Simulation summary

When monoclinic Bi₇Pt₂Ba₃ in P2/m is calculated with r2SCAN+rVV10, the Fermi-level density of states is 0.48 per eV per atom. We ran r2SCAN+rVV10 on monoclinic CrMnS₄ in P2/m and found that its Fermi-level density of states is 0.36 per eV per atom. When Pd3RhTe6 in R3 is calculated with r2SCAN meta-GGA, the Fermi-level density of states is 0.56 per eV per atom. We ran r2SCAN meta-GGA on tetragonal CdCoY₂C in P4/mmm and found that its Fermi-level density of states is 0.47 per eV per atom. When tetragonal Ni₆SrAs₂ in P4/mmm is calculated with r2SCAN meta-GGA, the Fermi-level density of states is 0.77 per eV per atom. We ran r2SCAN meta-GGA on monoclinic In₇Zn₄La₃ in C2/m and found that its Fermi-level density of states is 0.40 per eV per atom. When tetragonal AlIn₃La₁₂ in P4/mmm is calculated with r2SCAN meta-GGA, the Fermi-level density of states is 1.32 per eV per atom. We ran r2SCAN meta-GGA on tetragonal UAsS in P4/nmm and found that its Fermi-level density of states is 0.53 per eV per atom. When tetragonal ZnMn₂ in I4/mmm is calculated with r2SCAN meta-GGA, the Fermi-level density of states is 0.63 per eV per atom. We ran r2SCAN meta-GGA on trigonal Sn₂ZrSc₃C₂ in P3m1 and found that its Fermi-level density of states is 0.38 per eV per atom. When Pd4CuAg4 in I4/mmm is calculated with r2SCAN meta-GGA, the Fermi-level density of states is 0.31 per eV per atom. When SrAlSb in Pnma is calculated with r2SCAN+rVV10, the Fermi-level density of states is 0.081 per eV per atom. We ran r2SCAN meta-GGA on tetragonal SnZn₄Sr₂Ge₃ in P4̄m2 and found that its Fermi-level density of states is 0.16 per eV per atom. We ran r2SCAN meta-GGA on Ba2AlNpS6 in Fm-3m and found that its Fermi-level density of states is 0.17 per eV per atom. We ran r2SCAN meta-GGA on hexagonal CrScC₂ in P6₃/mmc and found that its Fermi-level density of states is 0.37 per eV per atom. When hexagonal Pt₃Lu₅ in P6₃/mcm is calculated with r2SCAN meta-GGA, the Fermi-level density of states is 0.77 per eV per atom. We ran r2SCAN meta-GGA on tetragonal GaRu₅Ta₄ in P4/mmm and found that its Fermi-level density of states is 0.61 per eV per atom. We ran r2SCAN meta-GGA on Sc3PdN in Pm-3m and found that its Fermi-level density of states is 0.80 per eV per atom. We ran r2SCAN meta-GGA on CaPdSi in Pnma and found that its Fermi-level density of states is 0.48 per eV per atom. We ran r2SCAN meta-GGA on orthorhombic IrRu₅Zr₆ in Immm and found that its Fermi-level density of states is 0.40 per eV per atom. We ran r2SCAN meta-GGA on monoclinic Pt₂RuLa₅ in C2/m and found that its Fermi-level density of states is 0.73 per eV per atom. When orthorhombic Al₂InCa₆ in Immm is calculated with r2SCAN meta-GGA, the Fermi-level density of states is 0.61 per eV per atom. We ran r2SCAN meta-GGA on cubic NbFe₂Ge in Fm3̄m and found that its Fermi-level density of states is 0.29 per eV per atom. When trigonal Ti₄Ge₂CN in P3̄m1 is calculated with r2SCAN meta-GGA, the Fermi-level density of states is 0.40 per eV per atom. We ran r2SCAN meta-GGA on monoclinic Ir₃Rh₃W₂ in Pm and found that its Fermi-level density of states is 0.64 per eV per atom. When orthorhombic V₃SiC in Cmcm is calculated with r2SCAN meta-GGA, the Fermi-level density of states is 0.58 per eV per atom. When cubic CuY in Pm3̄m is calculated with r2SCAN meta-GGA, the Fermi-level density of states is 0.53 per eV per atom. We ran r2SCAN meta-GGA on orthorhombic PdTmGe in Imm2 and found that its Fermi-level density of states is 0.34 per eV per atom. We ran r2SCAN meta-GGA on cubic Fe₂Cr₂₁C₆ in Fm3̄m and found that its Fermi-level density of states is 0.61 per eV per atom. We ran r2SCAN meta-GGA on orthorhombic Rh₄Sc₄Y₃ in Immm and found that its Fermi-level density of states is 0.67 per eV per atom. When Mg5RhAg in P4/mmm is calculated with r2SCAN meta-GGA, the Fermi-level density of states is 0.36 per eV per atom. When tetragonal Fe₆CrGe in P4/mmm is calculated with r2SCAN meta-GGA, the Fermi-level density of states is 0.91 per eV per atom.